In5P4As in R-3m | PBEsol | volume of the unit cell (hexagonal axes) 623.1 Å³ | number of formula units Z 3
KLu3F10 in P63mc | r2SCAN | cell volume V (Z = 4) 729.7 Å³
Al3IrZr2 in R-3m | r2SCAN | cell volume (hexagonal axes, 18 atoms) 306.2 Å³
As2Ir2Sr in I4/mmm | r2SCAN | cell volume (10 atoms) 201.6 Å³